Simulation summary

At the r2SCAN level, the cubic ZrBaO3 (211) surface shows a surface energy of 1.42 J/m².

According to r²SCAN+rVV10, the InBiS3 (101) surface (P21/m, monoclinic) (top layer S, then S and In) has a surface energy of 0.39 J/m².

According to r²SCAN+rVV10, the BiBO3 (100) surface (P21/c, monoclinic) has a surface energy of 0.38 J/m².

According to r²SCAN+rVV10, the NF3 (411) surface (I-43m, cubic) has a surface energy of 0.05 J/m².

According to WC, the SnRa2 (111) surface (Fm-3m, cubic) (4.9 Å thin film) (remark: doubtful: it includes the strain energy of another functional's geometry) has a surface energy of 0.31 J/m².

At the r2SCAN level, the SnMgP2 (001) surface (I-42d, tetragonal) shows a surface energy of 0.86 J/m².

According to EAM (force field), the NiCoZr2 (010) surface (P21/m, monoclinic) (6.0 Å thin film) has a surface energy of 1.98 J/m².

At the r2SCAN level, the Al2PtHf6 (0001) surface (P-62m, hexagonal) shows a surface energy of 2.07 J/m².

At the r²SCAN+rVV10 level, the K3AsS4 (011) surface (Pnma, orthorhombic) (top layer a half-occupied layer of S, then S) shows a surface energy of 0.37 J/m².

At the r2SCAN level, the (10-11) surface of ThSi2 (P6/mmm) shows a surface energy of 0.97 J/m².

According to r²SCAN+rVV10, the (0001) surface of NaBeP (P63/mmc) (remark: may be polar) has a surface energy of 1.27 J/m².

At the r2SCAN level, the (11-1) surface of K4B10O15(OH)4 (C2/c) (ending in K over half a plane of K2H2 and O) shows a surface energy of 0.47 J/m².

At the PBEsol level, the (10-11) surface of CoNi6Ga (P-6m2) shows a surface energy of 2.31 J/m².

At the r2SCAN level, the SnPbAgSbTe4 (010) surface (Pmmm, orthorhombic) shows a surface energy of 0.19 J/m².

At the EAM (force field) level, the Cu4Pt5 (100) surface (I4/mmm, tetragonal) (8.1 Å thin film) shows a surface energy of 2.40 J/m².

At the PET-OMAD-S (machine-learned potential) level, the Y4CTe2 (001) surface (C2/m, monoclinic) (14.6 Å thin film) shows a surface energy of 0.52 J/m².